At the r2SCAN level, rhombohedral La5 N1 S4 in R$\bar{3}$m, No. 166 shows an average Bader charge of La of 1.61 e, an average Bader charge of N of -1.87 e and an average Bader charge of S of -1.54 e.
According to r2SCAN+U, tetragonal Co1 O4 Pa1 in P4/nbm, No. 125 has a separation of the two highest valence bands in the VBM spin channel of 0.00 eV.
According to r2SCAN+rVV10, monoclinic Ag2 Sb1 Sn1 Te4 in P2/m, No. 10 has a B$_{0}$ of 59 GPa.
At the r2SCAN level, orthorhombic Hf4 N2 Pt1 in Cmcm, No. 63 shows a lightness (L*) of 76, an a* (CIELAB colour) of 1, a b* value of 7 and a C* (CIELAB color) of 7.